Calculated properties

MoCrO6 (P4/mmm), on the lattice of WMoO6; revTPSS; net magnetic moment 0.02 μB per atom